Simulation summary

| formula | space group | theory | cell volume [Å³] | number of atoms in the cell |
|---|---|---|---|---|
| Cd2SnGeP4 | C2 | PBEsol | 377.6 | 16 |